DFT results

## BiCrS3 (P21/m)
r²SCAN+rVV10 results
net magnetization: 0.60 μB per atom

## wolframite-type NiMoO4, biaxially strained by -3% in the (001) plane, cell otherwise fixed
HSE06 results
net magnetization: 0.33 μB per atom

## La2Co2Si2C (C2/m)
r²SCAN results
net magnetization: 0.00 μB per atom

## Ni3Pa(BO3)4 (C2)
r²SCAN+U results
net magnetization: 0.25 μB per atom

## CrFeCoPb (F-43m)
r²SCAN results
remark: doubtful: the cells may be in different spin or electronic states, so their differences needn't come from the stated change
net magnetization: 1.36 μB per atom

## HfNbCrN3 (C2/m)
MS-PBEl results
remark: not the ground state
net magnetization: 0.39 μB per atom

## CsTlNi2Cr3O12 (P213)
r²SCAN+U results
remark: the magnetic order is undecided
net magnetization: 0.00 μB per atom

## Tb6FeBi2 (P-62m)
r²SCAN+rVV10 results
remark: 4f moments left out; the magnetic order is undecided
net magnetization: 0.00 μB per atom